Simulation summary

Calculations on FeTiO$_3$ in Cc, no. 9 with a search for hops corrected in HSE06 (with a learned potential, which alone relaxed some or all structures) yield a HSE06 diffusion barrier for interstitial hydrogen along the most favourable path of 0.471 eV.